Crystal, Space group, Case, Method, E_f [eV]
ordered W0.5Mo1.5N, P-4m2, "neutral Va_Mo (site 2 of 3), vs. pure elements, 24 atoms/cell", PBEsol, 1.60
PtPd8As2, P-1, "neutral Va_Pd (next to 3 As, 8 Pd and 2 Pt), vs. pure elements, 33 atoms/cell", r2SCAN, 0.88
Zr3Al3C5, P6_3/mmc, "neutral Va_C, 4f site at (1/3, 2/3, 0.05), C-rich limit", r2SCAN, 2.08
TlPd2Se3, P-3m1, "neutral Tl vacancy, Tl-rich", r2SCAN, 1.20
Ba2Pd6SiAs, R-3m, "neutral Va_Pd, vs. pure elements, 30 atoms/cell", r2SCAN, 0.94
Hf5Al3N, P6_3/mcm, "neutral Va_Al, at the Al-rich extreme", r2SCAN, 2.83
Zn3P2S8, P-4n2, "neutral Va_S, under S-rich conditions, 8i site with fractional coordinates 0.03, 0.24, 0.37", r2SCAN, 1.51
HfZr3NbN5, R3m, "neutral N vacancy (site 4 of 5), 30-atom cell, from the pure elements", r2SCAN, 3.48